Computed values

Task: estimate the LDA+SOC result for Mg4STeSe2 [Amm2].
Answer: conventional cell volume 416.2 Å³ and number of atoms in the cell 16

Task: estimate the rMS-RPBEl result for KCsSe [P4/nmm, #129].
Answer: conventional cell volume (Z = 2) 265.3 Å³

Task: estimate the PET-OMAD-S (machine-learned potential) result for NiAs-type AlAs [P63/mmc].
Answer: conventional cell volume 72.08 Å³ and number of formula units Z 2

Q: What does r²SCAN+rVV10 give for Ni2CoFe3Ge3 [Amm2, #38]?
A: The conventional cell volume is 222.2 Å³ and the number of formula units Z is 2.

Q: What does r²SCAN+U give for Cr4B6O15 [R3, #146]?
A: The conventional cell volume (hexagonal axes, 75 atoms) is 790.5 Å³.

Q: What does HSE give for BiZr2 [I4/mmm, #139]?
A: The conventional cell volume is 282.4 Å³ and the number of atoms in the cell is 12.

Q: What does PET-OMat-S (machine-learned potential) give for Ga2InNAs2 [Cm, #8]?
A: The conventional cell volume (Z = 2) is 247.5 Å³.

Q: What does r²SCAN give for W2V6Nb [P-1, #2]?
A: The conventional cell volume (Z = 1) is 131.0 Å³.

Task: estimate the HSE result for Ga6S7 [P3m1, #156].
Answer: conventional cell volume (Z = 1) 304.8 Å³

Task: estimate the r²SCAN+D3(BJ) result for K2CAs2 [C2/m].
Answer: conventional cell volume (10 atoms) 302.9 Å³

Task: estimate the r²SCAN result for WSiC2 [P-4m2, #115].
Answer: conventional cell volume 47.29 Å³, number of formula units Z 1 and volume per atom 11.82 Å³

Task: estimate the AM05 result for AgCu3 [I4/mmm, #139].
Answer: conventional cell volume (Z = 2) 101.5 Å³

Task: estimate the GGA-PBE result for Pb2Co4Sr [Fmmm, #69].
Answer: conventional cell volume (56 atoms) 1079 Å³

Q: What does r²SCAN+D3(BJ)+SOC give for Ti2ZrHfN4 [Pmm2, #25]?
A: The conventional cell volume is 84.49 Å³, the number of formula units Z is 1 and the volume per atom is 10.56 Å³.

Q: What does SevenNet-l3i5 (machine-learned potential) give for SnZr3 [P6_3/mmc, #194]?
A: The conventional cell volume is 179.4 Å³ and the number of atoms in the cell is 8.

Q: What does r²SCAN+U give for MgMnAs2O7 [P21/c]?
A: The conventional cell volume is 538.1 Å³ and the number of formula units Z is 4.